rev-vdW-DF2 run on indium monotelluride (InTe) (R3m, No. 160) finished: cell volume (hexagonal axes, 12 atoms) = 432.8 Å³
r2SCAN run on BiPb (C2/m, No. 12) finished: unit cell volume = 544.6 Å³, number of formula units Z = 8
PET-OMat-S (machine-learned potential) run on Ni2AgSb (P4/mmm) finished: unit cell volume (4 atoms) = 59.85 Å³
rev-vdW-DF2 run on F₈GeSi (P4̄3m, No. 215) finished: volume of the unit cell (10 atoms) = 164.4 Å³, volume per atom = 16.44 Å³
PBEsol run on CHf₃N₄Nb₂ (R3̄m, No. 166) finished: unit cell volume (hexagonal axes, Z = 3) = 335.0 Å³
r2SCAN+D3(BJ) run on Sb₂Se₂Te (R3̄m, No. 166) finished: volume of the unit cell (hexagonal axes) = 431.8 Å³, number of formula units Z = 3, volume per atom = 28.79 Å³
r2SCAN+U run on Fe3Cr2O6 (P-1) finished: cell volume V = 114.4 Å³, number of formula units Z = 1
r2SCAN run on Ag₈Ga₇O₁₆Pd (C2/m, No. 12) finished: unit cell volume = 777.6 Å³, number of formula units Z = 2
SevenNet-0 (machine-learned potential) run on Ge₂O₅Zn (C2/c, No. 15) finished: conventional cell volume (Z = 4) = 377.6 Å³, volume per atom = 11.80 Å³
HSE06 run on Cs₃O₆Pb₄Tl (P2₁/m, No. 11) finished: unit-cell volume (Z = 2) = 793.0 Å³
r2SCAN run on ZrNbNi6 (P-6m2) finished: unit cell volume (Z = 1) = 99.20 Å³
r2SCAN+rVV10 run on CFKO₃Zn (P6̄c2, No. 188) finished: unit cell volume = 178.2 Å³, number of atoms in the cell = 14
r2SCAN run on EuPt2(SO4)4 (C2/m) finished: unit cell volume (Z = 2) = 662.9 Å³
PBEsol run on Sr6Te3S2Se (C2) finished: unit cell volume = 763.1 Å³, number of formula units Z = 2
PBE run on Mg3ZnS4 (Pm-3m) finished: volume of the unit cell = 140.2 Å³, number of atoms in the cell = 8
TM run on Ag₃FO₄S (P4̄3m, No. 215) finished: conventional cell volume (9 atoms) = 122.6 Å³, volume per atom = 13.62 Å³
r2SCAN run on GeSe₂Sr (P2₁/c, No. 14) finished: unit cell volume = 456.6 Å³, number of atoms in the cell = 16
PBEsol run on chalcopyrite silver gallium sulfide (I4̄2d, No. 122) finished: volume of the unit cell = 335.1 Å³, number of atoms in the cell = 16
PBE run on TiZr2 (P63/mmc) finished: cell volume V = 261.2 Å³, number of formula units Z = 4
PET-OMat-S (machine-learned potential) run on Ag₄HgSr (P6̄m2, No. 187) finished: unit cell volume = 140.2 Å³, number of formula units Z = 1
PBE run on Mg₆S₃Se₂Te (P3m1, No. 156) finished: unit cell volume = 311.9 Å³, number of atoms in the cell = 12
r2SCAN+rVV10 run on AlSe₆Zr₂ (Pm, No. 6) finished: unit cell volume = 1837 Å³, number of formula units Z = 8, volume per atom = 25.52 Å³
HSE06 run on AgAs₂In₃Te₂ (P4̄m2, No. 115) finished: cell volume V = 249.5 Å³, number of atoms in the cell = 8, volume per atom = 31.19 Å³
r2SCAN+rVV10 run on Ba₃OSi (Pnma, No. 62) finished: cell volume V (20 atoms) = 607.4 Å³